Computed values

rhombohedral PbNiCl₆ (R-3); DFT-PBEsol (remark: doubtful); ε(0): 23
Mg5Se2Te3 (I-4m2); DFT-PBEsol; ε(0): 8
cubic AlNaCs₂Br₆ (Fm-3m); r2SCAN+D3(BJ); ε(0): 7
hexagonal CaO (calcium oxide) (P6₃/mmc), +1.5% biaxial (0001) strain at constant perpendicular cell length; DFT-PBEsol; ε(0): 15; vs observed: unstrained CaO (Fm-3m): static permittivity = 11.8 (283 K, at 2 MHz)
LiMnPO4 (Pnma); r2SCAN+U, with HSE06's ε∞; ε(0): 9
Föppl-structure lithium peroxide; DFT-r2SCAN; ε(0): 9
monoclinic La₃K₃S₃TeSe₂ (Cm); DFT-r2SCAN; ε(0): 12
RhAsSe (P213), +1.5% biaxial strain in the (111) plane; DFT-PBEsol; ε(0): 27